Calculated properties

Sb3SeS3 (P-1) | r2SCAN+rVV10 | cell volume V (Z = 2): 387.1 Å³ | volume per atom: 27.65 Å³
Cd₅SSe₄ (I-4) | BEEF-vdW | cell volume V: 594.3 Å³ | number of formula units Z: 2 | volume per atom: 29.72 Å³